Calculated properties

ordered CuSe₁.₅S₀.₅ in Pm by r2SCAN -> average Bader charge of Cu 0.57 e, average Bader charge of Se -0.21 e, average Bader charge of S -0.50 e
cesium aluminum hydride (CsAlH) in R3̄m by r2SCAN+rVV10 -> average Bader charge of Cs 0.68 e, average Bader charge of Al 0.15 e, average Bader charge of H -0.83 e
C₂₈H₂₈Cl₆Fe₂N₄O₂S₂ in P1̄ by r2SCAN+rVV10 -> average Bader charge of N -1.30 e, average Bader charge of H 0.15 e, average Bader charge of Fe 0.84 e, average Bader charge of C 0.11 e, average Bader charge of O -1.23 e, average Bader charge of S -0.03 e
Pd₂AuAl₂ intermetallic in Cmc2₁ by r2SCAN -> average Bader charge of Pd -1.18 e, average Bader charge of Au -1.39 e, average Bader charge of Al 1.87 e
potassium vanadium oxide (KV₆O₁₁) in P2₁ by r2SCAN+U -> average Bader charge of K 0.85 e, average Bader charge of V 2.08 e, average Bader charge of O -1.21 e
Ti3V3Ga2 in R32 by r2SCAN -> average Bader charge of Ti 0.86 e, average Bader charge of V 0.12 e, average Bader charge of Ga -1.47 e
MgZn3 in P63/mmc by r2SCAN -> average Bader charge of Mg 1.59 e, average Bader charge of Zn -0.53 e
ordered ScSb₀.₅P₀.₅ in R3̄m by r2SCAN -> average Bader charge of Sc 1.64 e, average Bader charge of Sb -1.46 e, average Bader charge of P -1.82 e
copper manganese titanium sulfide (CuMnTiS₄) in Imma by r2SCAN -> average Bader charge of Cu 0.63 e, average Bader charge of Mn 1.33 e, average Bader charge of Ti 1.84 e, average Bader charge of S -0.95 e
zinc titanium oxide (Zn₂Ti₃O₈) in R3̄m by r2SCAN -> average Bader charge of Zn 1.37 e, average Bader charge of Ti 2.33 e, average Bader charge of O -1.22 e
barium yttrium tungsten oxide (Ba₆Y₂W₃O₁₈) in R3̄m by r2SCAN -> average Bader charge of Ba 1.61 e, average Bader charge of Y 2.20 e, average Bader charge of W 3.12 e, average Bader charge of O -1.30 e
VPt₂Zn intermetallic in P4/mmm by r2SCAN -> average Bader charge of V 1.23 e, average Bader charge of Pt -0.90 e, average Bader charge of Zn 0.57 e